Simulation summary

1. YRhSi in Pnma: r2SCAN highest phonon frequency 355 cm-1, mean phonon frequency 189 cm-1, Debye temperature of the mean phonon frequency 363 K, widest phonon gap 56 cm-1, zero point energy 35.2 meV/atom, isochoric specific heat at 298 K 0.314 J/(g K)
2. Cu₂CrS₄ in I4̄2m: r²SCAN+rVV10 highest phonon frequency 489 cm-1, highest longitudinal phonon frequency at gamma 487 cm-1, mean phonon frequency 248 cm-1, Debye temperature of the mean phonon frequency 477 K, widest phonon gap 90 cm-1, zero point energy 46.2 meV/atom
3. ordered CuIn₀.₅Al₀.₅Se₂ in I4̄2m: r2SCAN highest phonon frequency 379 cm-1, highest longitudinal phonon frequency at gamma 379 cm-1, mean phonon frequency 161 cm-1, Debye temperature of the mean phonon frequency 308 K, widest phonon gap 105 cm-1, zero point energy 29.9 meV/atom
4. ordered SrTe₀.₂Se₀.₈ in I4/m: r²SCAN+rVV10 highest phonon frequency 200 cm-1, highest longitudinal phonon frequency at gamma 200 cm-1, mean phonon frequency 115 cm-1, Debye temperature of the mean phonon frequency 220 K, widest phonon gap 0 cm-1, zero point energy 21.3 meV/atom
5. TeSe₂ in C2: r²SCAN+rVV10 highest phonon frequency 212 cm-1, mean phonon frequency 115 cm-1, Debye temperature of the mean phonon frequency 221 K, widest phonon gap 27 cm-1, zero point energy 21.4 meV/atom, isochoric specific heat at 298 K 0.254 J/(g K)
6. D03 Fe₃Co in Fm3̄m: r2SCAN highest phonon frequency 322 cm-1, mean phonon frequency 233 cm-1, Debye temperature of the mean phonon frequency 448 K, widest phonon gap 0 cm-1, zero point energy 43.4 meV/atom, isochoric specific heat at 298 K 0.395 J/(g K)
7. langasite-type Ba₃Fe₃NbSi₂O₁₄: r²SCAN+U highest phonon frequency 1016 cm-1, highest longitudinal phonon frequency at gamma 1004 cm-1, mean phonon frequency 374 cm-1, Debye temperature of the mean phonon frequency 718 K, widest phonon gap 98 cm-1, zero point energy 69.6 meV/atom
8. pseudowollastonite-type BaGeO₃ in C2/c: r2SCAN highest phonon frequency 869 cm-1, mean phonon frequency 331 cm-1, Debye temperature of the mean phonon frequency 635 K, widest phonon gap 214 cm-1, zero point energy 61.6 meV/atom, isochoric specific heat at 298 K 0.379 J/(g K)
9. MgInAlTe4 in I-4: r²SCAN+rVV10 highest phonon frequency 341 cm-1, highest longitudinal phonon frequency at gamma 341 cm-1, mean phonon frequency 145 cm-1, Debye temperature of the mean phonon frequency 279 K, widest phonon gap 64 cm-1, zero point energy 27.0 meV/atom
10. CaSnB₂S₆ in R3̄: r2SCAN highest phonon frequency 877 cm-1, highest longitudinal phonon frequency at gamma 877 cm-1, mean phonon frequency 303 cm-1, Debye temperature of the mean phonon frequency 582 K, widest phonon gap 358 cm-1, zero point energy 56.4 meV/atom
11. CsDyCdSe₃ in Cmcm: r²SCAN+rVV10 highest phonon frequency 222 cm-1, highest longitudinal phonon frequency at gamma 222 cm-1, mean phonon frequency 111 cm-1, Debye temperature of the mean phonon frequency 213 K, widest phonon gap 0 cm-1, zero point energy 20.6 meV/atom
12. Cu₂Ti₃O₈ in C2/m: r2SCAN highest phonon frequency 734 cm-1, highest longitudinal phonon frequency at gamma 726 cm-1, mean phonon frequency 367 cm-1, Debye temperature of the mean phonon frequency 704 K, widest phonon gap 0 cm-1, zero point energy 68.2 meV/atom
13. MgHf₃N₄ in Pm3̄m: r2SCAN highest phonon frequency 613 cm-1, mean phonon frequency 350 cm-1, Debye temperature of the mean phonon frequency 672 K, widest phonon gap 105 cm-1, zero point energy 65.2 meV/atom, isochoric specific heat at 298 K 0.249 J/(g K)
14. Al₂BiAs in I4̄2d: r²SCAN+rVV10 highest phonon frequency 366 cm-1, mean phonon frequency 204 cm-1, Debye temperature of the mean phonon frequency 391 K, widest phonon gap 90 cm-1, zero point energy 37.9 meV/atom, isochoric specific heat at 298 K 0.267 J/(g K)
15. Ag₃CrF₆ in R3̄c: r²SCAN+U highest phonon frequency 566 cm-1, highest longitudinal phonon frequency at gamma 564 cm-1, mean phonon frequency 215 cm-1, Debye temperature of the mean phonon frequency 412 K, widest phonon gap 98 cm-1, zero point energy 39.9 meV/atom
16. Cs₂GeS₄ in C2/m: r²SCAN+rVV10 highest phonon frequency 488 cm-1, mean phonon frequency 173 cm-1, Debye temperature of the mean phonon frequency 333 K, widest phonon gap 74 cm-1, zero point energy 32.3 meV/atom, isochoric specific heat at 298 K 0.343 J/(g K)
17. BaSi(BO₃)₂ in R3̄: r2SCAN highest phonon frequency 1413 cm-1, highest longitudinal phonon frequency at gamma 1413 cm-1, mean phonon frequency 566 cm-1, Debye temperature of the mean phonon frequency 1086 K, widest phonon gap 183 cm-1, zero point energy 105.3 meV/atom
18. P2O5 in Fdd2: r2SCAN highest phonon frequency 1410 cm-1, highest longitudinal phonon frequency at gamma 1410 cm-1, mean phonon frequency 569 cm-1, Debye temperature of the mean phonon frequency 1092 K, widest phonon gap 176 cm-1, zero point energy 105.8 meV/atom; vs expt.: P2O5 (amorphous): Debye temperature = 307 K (from elastic constants)
19. ScH₂Br in R3̄m: r²SCAN+rVV10 highest phonon frequency 1335 cm-1, highest longitudinal phonon frequency at gamma 1320 cm-1, mean phonon frequency 602 cm-1, Debye temperature of the mean phonon frequency 1156 K, widest phonon gap 231 cm-1, zero point energy 112.0 meV/atom
20. EuZnAsF in P4/nmm: r2SCAN (remark: may be too low, without LO-TO splitting) highest phonon frequency 306 cm-1
21. EuIrSi3 in I4mm: r2SCAN highest phonon frequency 437 cm-1, mean phonon frequency 214 cm-1, Debye temperature of the mean phonon frequency 410 K, widest phonon gap 45 cm-1, zero point energy 39.8 meV/atom, isochoric specific heat at 298 K 0.262 J/(g K)
22. Ti₃O₅ in C2/m: r²SCAN+U highest phonon frequency 815 cm-1, highest longitudinal phonon frequency at gamma 815 cm-1, mean phonon frequency 374 cm-1, Debye temperature of the mean phonon frequency 718 K, widest phonon gap 0 cm-1, zero point energy 69.6 meV/atom
23. CaIrBO5 in P-1: r2SCAN (remark: has imaginary modes; may be too low, without LO-TO splitting) highest phonon frequency 942 cm-1
24. Sr₃P₃N₇ in P2/c: r2SCAN highest phonon frequency 1169 cm-1, highest longitudinal phonon frequency at gamma 1169 cm-1, mean phonon frequency 481 cm-1, Debye temperature of the mean phonon frequency 923 K, widest phonon gap 77 cm-1, zero point energy 89.4 meV/atom